DFT results

Formula; Space group; Case; Method; Result; measured
Zn5SeS4; No. 119; S monovacancy (V_S), Wyckoff 4f, x = 0, y = 0.5, z = 0.65; HSE06 hybrid DFT; "trap level Et − Ev (2+/0) 1.52 eV; trap depth Ec − Et (2+/0) 1.53 eV; trap level Et − Ev (0/1-) 2.77 eV; trap depth Ec − Et (0/1-) 0.28 eV; trap level Et − Ev (1-/2-) 2.84 eV; trap depth Ec − Et (1-/2-) 0.21 eV"; -
MoO(P2O7); C2/m; -; HSE06 hybrid DFT; calculated band gap 2.72 eV; -
TaRu5Si4; No. 123; ε_biax = -1.5% in the (110) plane; r2SCAN meta-GGA; "D(E) averaged from about 0.2 eV below to about 0.2 eV above EF 0.329 states/eV per atom; average in-plane stress (tensile positive) -6.405 GPa"; -
Ba5Mg18Si13(21-30) surface; No. 189; terminated by BaMg over MgSi; r2SCAN meta-GGA; workfunction 3.00 eV; -
BeCrSnF6; P1; -; r2SCAN+U+rVV10 shifted to the HSE06 gap; "589 nm refractive index along an indicatrix axis inclined at 43° to b 1.59; refractive index at 589 nm at 36° to the c axis 1.61; refractive index at 589 nm at 55° to the c axis 1.63"; -
Ni2FeO3; No. 15; -; r2SCAN+U; magnetic moment per atom 0.00 μ_B/atom; -
MgB2GeN4; No. 121; -; HSE06 hybrid DFT; calculated smallest direct gap 4.490 eV; -
MgAu2F8; No. 14; interstitial F (F_i), in the growth limit that most favours this defect; r2SCAN with HSE06 band edges; formation energy (EF = Eg/2) 1.82 eV; -
Ba2SrSeO6; No. 225; -; r2SCAN meta-GGA; "dNN(Se–O) 1.81 Å; dNN(Sr–O) 2.38 Å; dNN(Ba–O) 2.98 Å"; -
CaO2; No. 205; -; r2SCAN meta-GGA; "density ρ 3.02 g/cc; atomization energy per atom 4.68 eV atom⁻¹"; CaO2 (I4/mmm): density = 3.23 g/cm³
Rh3PtZn4; No. 166; -; r2SCAN meta-GGA; "interband contribution to ε2 at 3 eV 11; interband contribution to ε2 at 5 eV 4.8"; -
Sn4TeSe3; No. 6; -; r2SCAN+rVV10; "E_above_hull 14 meV atom⁻¹; atomization energy per atom 3.47 eV atom⁻¹; density ρ 6.10 g/cc; DFT+SOC formation energy -0.405 eV atom⁻¹"; -